Calculated properties

Within r2SCAN meta-GGA, LiCaBN2 in I-4m2 is found to have a volume of the conventional unit cell (Z = 2) of 162.1 Å³.